DFT results

Crystal, Symmetry, Method, Remark, Mean distance from Ge to its 4 nearest neighbours [Å]
Ge₂O₈ScTa, #119, DFT-PBEsol, doubtful, 1.750